Computed values

* CaEuPBr in R3m: r2SCAN+rVV10 absolute value of the nuclear quadrupole coupling constant of europium 133 MHz, frequency of the uppermost Eu NQR line 39.9 MHz, EFG Vzz (P) 1.44 ×10²¹ V/m², asymmetry parameter of the electric field gradient at P 0.00, EFG Vzz (Br) -1.95 ×10²¹ V/m², asymmetry parameter of the electric field gradient at Br 0.00